Simulation summary

[r2SCAN meta-GGA] NdNiP2 [Pnma, orthorhombic]: unit cell volume = 285.3 Å³, number of atoms in the cell = 16
[N12] O6PtSr2Ti [I4/m, tetragonal]: unit cell volume (20 atoms) = 237.8 Å³
[GGA-PBEsol] Sc3Te [Cmcm]: conventional cell volume (Z = 4) = 364.9 Å³, volume per atom = 22.81 Å³
[PET-OMAD-S (machine-learned potential)] In2PAs [P-4m2]: unit cell volume = 107.1 Å³, number of formula units Z = 1
[GGA-PBE] AlF6In [R-3, rhombohedral]: unit cell volume (hexagonal axes) = 329.0 Å³, number of formula units Z = 3, volume per atom = 13.71 Å³
[GGA-PBEsol] Ir2RhSn4 [P1]: cell volume = 137.8 Å³, number of formula units Z = 1, volume per atom = 19.68 Å³
[r2SCAN meta-GGA] β-LiPb: cell volume = 44.61 Å³, number of formula units Z = 1
[r2SCAN meta-GGA] AlTi2N3 [P3m1]: cell volume (12 atoms) = 118.2 Å³, volume per atom = 9.850 Å³
[r2SCAN meta-GGA] La3Lu5O12 [Pm, monoclinic]: unit cell volume = 285.0 Å³, number of atoms in the cell = 20
[r2SCAN meta-GGA] Ba2AgZn2 [Amm2]: unit cell volume = 310.4 Å³, number of atoms in the cell = 10
[mBEEF] HfNTi2 [Cmmm, orthorhombic]: cell volume V (8 atoms) = 116.2 Å³, volume per atom = 14.53 Å³
[r2SCAN meta-GGA] AlCo3Ga2 [P4/mmm, tetragonal]: unit cell volume = 69.42 Å³, number of atoms in the cell = 6, volume per atom = 11.57 Å³
[r2SCAN meta-GGA] NbTaW6 [P4/mmm, tetragonal]: unit cell volume = 130.8 Å³, number of formula units Z = 1
[r2SCAN+rVV10] MnN2O2 [P-3m1]: unit cell volume (Z = 1) = 60.03 Å³
[r2SCAN meta-GGA] BiGd [P4/mmm, tetragonal]: unit cell volume = 58.92 Å³, number of atoms in the cell = 2, volume per atom = 29.46 Å³
[AM05] Au2Pd [I4/mmm, tetragonal]: volume of the unit cell (Z = 2) = 97.09 Å³
[MACE-MPA-0 (machine-learned potential)] AgAu4GaLa2 [R-3m, rhombohedral]: unit cell volume (hexagonal axes, 24 atoms) = 552.9 Å³
[SevenNet-l3i5 (machine-learned potential)] Au8Fe3 [C2/m, monoclinic] (remark: doubtful: it relaxed to a cell whose proportions differ from the given one's by over 8%): unit-cell volume (Z = 2) = 362.3 Å³
[r2SCAN+rVV10] Fe3Co2Rh [P4/mmm]: unit cell volume = 71.94 Å³, number of atoms in the cell = 6
[GGA-PBEsol] CGa2O [P-4m2, tetragonal]: unit-cell volume = 48.36 Å³, number of atoms in the cell = 4, volume per atom = 12.09 Å³
[r2SCAN+U] B2Ba2CrO6 [C2/m, monoclinic]: cell volume = 303.6 Å³, number of atoms in the cell = 22
[GGA-PBEsol] Au4PbSiP2As2 [Amm2]: cell volume V (Z = 2) = 405.4 Å³
[GGA-PBEsol] Ni5Pd5V2 [Pmmm, orthorhombic]: cell volume V (Z = 1) = 149.9 Å³
[r2SCAN meta-GGA] B4Co4Lu [P42/n, tetragonal]: conventional cell volume (Z = 2) = 176.8 Å³, volume per atom = 9.820 Å³
[r2SCAN+rVV10] CuKTe2Zn [I-4m2, tetragonal]: unit cell volume (10 atoms) = 265.3 Å³, volume per atom = 26.53 Å³
[r2SCAN+rVV10] Ce2InK2S6 [C2/m, monoclinic]: unit cell volume (Z = 2) = 621.5 Å³
[GGA-PBEsol] Mo5NbW2 [I4/mmm, tetragonal]: unit cell volume = 250.0 Å³, number of formula units Z = 2
[r2SCAN+rVV10] (C12H14N2)Br2 [P-1, triclinic]: unit cell volume = 314.1 Å³, number of formula units Z = 1, volume per atom = 10.47 Å³
[r2SCAN meta-GGA] AlLaPtZn2 [Imm2, orthorhombic]: cell volume V (Z = 2) = 196.2 Å³
[vdW-DF3-opt2] antifluorite Li2O: volume of the unit cell (Z = 4) = 96.60 Å³
[PW91] KScNb2O6 [P4/mmm]: cell volume = 128.3 Å³, number of formula units Z = 1
[r2SCAN+D3(BJ)] HfSe4Ti [P-3m1, trigonal]: unit cell volume (6 atoms) = 141.0 Å³, volume per atom = 23.50 Å³